Calculated properties

When ScAu4Zn3 in P4/mmm is calculated with DFT-r2SCAN, the L* is 84, the CIELAB a* is -2, the CIE b* is 5 and the CIELAB chroma C* is 5.